Calculated properties

## Li2Ca4HgCd (R-3m)
DFT-PBE results
volume of the unit cell (hexagonal axes): 657.7 Å³
number of atoms in the cell: 24

## trigonal MgGe(BO$_3$)$_2$ (P312)
DFT-r2SCAN results
volume of the unit cell (10 atoms): 88.20 Å³

## tetragonal PbSe (P4/nmm)
r2SCAN+rVV10 results
volume of the unit cell (4 atoms): 113.3 Å³
volume per atom: 28.33 Å³

## NbP (P-6m2)
PET-OMAD-S (machine-learned potential) results
volume of the unit cell: 31.07 Å³
number of atoms in the cell: 2

## hexagonal LiSrAs (P6$_3$/mmc)
DFT-r2SCAN results
volume of the unit cell: 142.5 Å³
number of atoms in the cell: 6

## cubic Cs$_2$GeF$_6$ (Fm$\bar{3}$m)
DFT-r2SCAN results
volume of the unit cell: 725.4 Å³
number of atoms in the cell: 36

## triclinic Y$_2$Ge$_2$O$_7$ (P$\bar{1}$)
DFT-r2SCAN results
volume of the unit cell: 557.0 Å³
number of atoms in the cell: 44

## monoclinic Na$_2$AsS$_2$ (C2/m)
DFT-r2SCAN results
volume of the unit cell (Z = 4): 481.2 Å³